DFT results

Within HSE06, tellurium replacing calcium in calcium tin oxide (Ca<sub>2</sub>SnO<sub>4</sub>) [Pbam, no. 55] (1 in 8) (remark: doubtful: the result may have an error that comes from the set-up or the analysis) is found to have a mean distance from the doped site to its 7 nearest neighbours of 2.625 Å.